r²SCAN+rVV10 and r²SCAN run on PdSiSe3 (space group C2/m) finished: mean polar LO phonon energy = 42 meV
r2SCAN meta-GGA run on Al5O3N3 (space group Pmm2) finished: mean polar LO phonon energy = 95 meV